Simulation summary

We ran r2SCAN+U+rVV10 shifted to the HSE06 gap on MnAgK3Cl6 in R-3c and found that its index of refraction at 589 nm for light polarized perpendicular to the c-axis is 1.72 and its RI at 589 nm (along c) is 1.75.

When ScLiK2Br6 in I4/m is calculated with PBEsol, the static ε_r is 13.0.

When Pd15Fe4Te in P4/mmm is calculated with r2SCAN, the minimum Fe–Pd interatomic distance is 2.71 angstrom, the Pd–Pd nearest-neighbor distance is 2.72 angstrom and the minimum Pd–Te interatomic distance is 2.76 angstrom.

We ran rVV10 on a nanosheet of Sn3Ti2Se10 in C2/m (number of layers: 2) and found that its cleavage energy is 0.42 J/m².